Boltzmann transport with scattering in proportion to the density of states (r²SCAN's bands fitted to HSE06's, without spin-orbit coupling) predicts that ScNaS2 (space group R-3m) (temperature: 300, bands: hse06, doping: 18) has an n-type Seebeck coefficient S at 10¹⁸ cm⁻³ and 300 K (DOS-proportional scattering) of -513 μV/K and a thermopower at 300 K for hole doping of 10¹⁸ cm⁻³ (scattering rate ∝ DOS) of 499 μV/K.
scattering in proportion to the density of states in r²SCAN with spin-orbit coupling predicts that CuRb2Sb (space group Cmcm) (temperature: 300, doping: 18) has an n-type Seebeck coefficient S at 10¹⁸ cm⁻³ and 300 K (DOS-proportional scattering) of -351 μV/K and a thermopower at 300 K for hole doping of 10¹⁸ cm⁻³ (scattering rate ∝ DOS) of 589 μV/K.